First-principles data

monoclinic VTc2O8 (C2/m) was studied in r2SCAN+rVV10, where its total magnetic moment per formula unit equals 0.00 μB. tetragonal K4TiSe4 (P-421c) was studied in PBE, where its magnetic moment equals 0.00 μB per formula unit. Within r2SCAN, Zr6NiSb2 (P-62m) is found to have a total spin moment of 0.00 μB per formula unit. KLiTcF6 (P-31c) was studied in r2SCAN, where its total magnetic moment equals 3.00 μB per formula unit. Within WC, trigonal Co5Pd (P-3m1) is found to have a net magnetic moment of 8.71 μB per formula unit. Within r2SCAN+rVV10, tetragonal SrBiO2I (I4mm) is found to have a M_tot per f.u. of 0.00 Bohr magnetons. orthorhombic Cu2MgF6 (Pnnm) was studied in r2SCAN+U, where its net magnetic moment equals 0.00 μB/formula unit. Within BLYP, tetragonal Fe5Zn (P4/mmm) is found to have a magnetic moment of 11.25 μB/formula unit. rhombohedral Tl3Sb2Te4I (R-3m) was studied in r2SCAN+rVV10, where its net magnetic moment equals 0.00 μB/formula unit. Within PBEsol, tetragonal FeAu4Zn3 (P4/mmm) (remark: another spin order may be lower) is found to have a magnetic moment of 2.85 μB/formula unit. Within r2SCAN+rVV10, tetragonal TiGe3O8 (P-4m2) is found to have a total magnetic moment of 0.00 μB per formula unit. orthorhombic Co2Ni3 (Immm) was studied in PBEsol (remark: doubtful; another spin order may be lower), where its total spin moment per formula unit equals 5.26 μB.